Computed values

At the r²SCAN+U+rVV10 level, Br5KMnPb (C2/c) shows a unit cell volume (32 atoms) of 1140 Å³.

According to r²SCAN+rVV10, Ga4Ni3 (C2/m) has a cell volume (14 atoms) of 196.5 Å³.

According to DFT-PBEsol, ordered Cs0.5Rb0.5ZnP (P-3m1) has a cell volume of 157.7 Å³, a number of atoms in the cell of 6 and a volume per atom of 26.28 Å³.

According to PBE+U, F18Li6Ti2V (P-3) has a volume of the unit cell of 300.5 Å³ and a number of formula units Z of 1.

According to HISS+SOC, CMgY3 (Pm-3m) has a unit cell volume of 124.6 Å³ and a number of formula units Z of 1.

At the DFT (LDA) level, HfS3Te3Zr2 (Cm) shows a cell volume V of 439.8 Å³ and a number of atoms in the cell of 18.

At the MACE-MPA-0 (machine-learned potential) level, PtCuNi2 (P4/mmm) shows a conventional cell volume of 49.63 Å³ and a number of atoms in the cell of 4.

According to DFT-PBEsol, FeNbO3 (R-3c) has a unit cell volume (hexagonal axes) of 336.1 Å³ and a number of formula units Z of 6.

According to BEEF-vdW, Cr3In (Pm-3n) has a cell volume (Z = 2) of 110.7 Å³.

At the rev-vdW-DF2 level, PdSe3Si (P4/m) shows a unit-cell volume of 485.6 Å³ and a number of atoms in the cell of 20.

At the DFT-PBE level, BBeTi (P-6m2) shows a unit cell volume of 29.29 Å³ and a number of formula units Z of 1.

According to r²SCANh, Ba7SnNb16O48 (Fmm2) has a cell volume of 3997 Å³, a number of atoms in the cell of 288 and a volume per atom of 13.88 Å³.